Computed values

MnZn [Pm-3m] by PW91 -> unit cell volume 26.67 Å³, number of formula units Z 1
La2ZrTaGe2 [Immm] by optB88-vdW -> unit cell volume (Z = 2) 293.2 Å³, volume per atom 24.43 Å³
ScIr4B [P6/mmm] by r2SCAN -> unit cell volume 178.4 Å³, number of formula units Z 2, volume per atom 14.87 Å³
In6Sb5Bi [P-4m2] by optB88-vdW -> unit cell volume 451.6 Å³, number of formula units Z 1
Cs3Cu2CdCl9 [C2/m] by r²SCAN+U+rVV10 -> unit cell volume (30 atoms) 781.5 Å³, volume per atom 26.05 Å³
W3VGeSi7 [I4mm] by PBE -> unit cell volume 329.8 Å³, number of atoms in the cell 24
Na2FeON [I212121] by r2SCAN -> unit cell volume 252.8 Å³, number of formula units Z 4
InAl4As4Sb [R3m] by r2SCAN -> unit cell volume (hexagonal axes) 756.5 Å³, number of formula units Z 3